Formula	Space group	Case	Functional	Result
C6H6Cl2FeN2S2 (001)	C2/c	S termination above H	r2SCAN+rVV10	S surface-atom displacement along the outward normal, referenced to the slab center 0.05 angstrom
CoAuS2	R-3m	(11-20) surface, ending in CoAuS2 over CoAuS2	DFT-r2SCAN	S surface-atom displacement along the outward normal, referenced to the slab center 0.01 angstrom; Co surface-atom displacement along the outward normal, referenced to the slab center -0.24 angstrom; Au surface-atom displacement along the outward normal, referenced to the slab center -0.35 angstrom
SrPt4Ag (100)	F-43m	a half layer of Ag termination above 2 Pt	DFT-r2SCAN	Ag surface-atom displacement along the outward normal, referenced to the slab center -0.40 angstrom
Ag2GeO3	P212121	(010) surface, ending in O over O and AgGe	DFT-r2SCAN	O surface-atom displacement along the outward normal, referenced to the slab center -0.03 angstrom
Mg6Ge2Si	Immm	(001) surface, ending in half a plane of Mg2Si over Mg2Ge	DFT-r2SCAN	Mg surface-atom displacement along the outward normal, referenced to the slab center -0.12 angstrom; Si surface-atom displacement along the outward normal, referenced to the slab center 0.02 angstrom
RuP3 (001)	P-1	P termination above Ru	DFT-r2SCAN	P surface-atom displacement along the outward normal, referenced to the slab center 0.07 angstrom
Sr4Ca5 (110)	I4/mmm	Sr2Ca termination above 3 Ca	DFT-r2SCAN	Sr surface-atom displacement along the outward normal, referenced to the slab center -0.01 angstrom; Ca surface-atom displacement along the outward normal, referenced to the slab center -0.32 angstrom
Ba4WN4Cl2 (100)	P21/m	a half layer of Ba termination above N	r2SCAN+rVV10	Ba surface-atom displacement along the outward normal, referenced to the slab center -0.18 angstrom